First-principles data

| Formula | Symmetry | System | Functional | Remark | Result |
|---|---|---|---|---|---|
| CaAcTcN4 | P21/m | - | r2SCAN meta-GGA | - | energy above hull 0.0 meV/atom; cohesive energy 5.41 eV/atom; density 6.03 g/cm³; formation energy with spin-orbit coupling -0.977 eV/atom |
| Ca1 Ge1 Ir2 Si1 | P4/nmm | (100) surface, 6.2-Å-thick slab | DFT (PBEsol) | - | surface energy 1.50 J/m2 |
| CaPt2AuO6 | Cmmm | - | r2SCAN meta-GGA | - | bulk modulus 192 GPa |
| Ni2SnTe2 | P63/mmc | - | r2SCAN+rVV10 | metallic, and in good metals electrons carry most of the heat | bulk over shear modulus 2.18; longitudinal sound speed 3.44 km/s; transverse sound speed 1.83 km/s; mean sound speed 2.05 km/s; Debye temperature 222 K; minimum lattice thermal conductivity 0.53 W/(m K) |
| LiAg3O2 | Ibam | - | r2SCAN + SOC | The undoped crystal's own electrons and holes change the coefficient by 10 μV/K or more up to 10¹⁸ per cm³ at 900 K, and the second set's often at heavier doping and lower temperature too. Those values hang on the gap, and on giving electrons and holes the same relaxation time. r2SCAN usually makes a gap too narrow. HSE06 gives these bands a gap of 1.83 eV | undoped conductivity over relaxation time (a, 600 K) 0.00026 ×10¹⁸ per Ω m s; undoped conductivity over relaxation time (a, 900 K) 0.012 ×10¹⁸ per Ω m s; undoped conductivity over relaxation time (b, 600 K) 0.00020 ×10¹⁸ per Ω m s; undoped conductivity over relaxation time (b, 900 K) 0.011 ×10¹⁸ per Ω m s; undoped conductivity over relaxation time (c, 600 K) 0.00037 ×10¹⁸ per Ω m s; undoped conductivity over relaxation time (c, 900 K) 0.018 ×10¹⁸ per Ω m s |
| C2 In1 Te1 Ti4 | P-6m2 | - | r2SCAN meta-GGA | - | mean Bader basin volume (Ti) 9.9 Å³; mean Bader basin volume (In) 27.3 Å³; mean Bader basin volume (C) 14.4 Å³; mean Bader basin volume (Te) 25.0 Å³ |
| Ac3 Ga5 O14 Pb1 | P321 | - | r2SCAN meta-GGA | - | electrons per atom (filled shells, Ga 4p) 0.8; band centre from the valence band top (filled shells, Ga 4p) -2.78 eV; electrons per atom (filled shells, Ac 6d) 1.0; band centre from the valence band top (filled shells, Ac 6d) -2.13 eV; electrons per atom (filled shells, Ac 5f) 0.4; band centre from the valence band top (filled shells, Ac 5f) -1.83 eV |
| Fe1 Rh1 Ta4 | P4/mcc | - | r2SCAN meta-GGA | - | theoretical band gap 0.00 eV |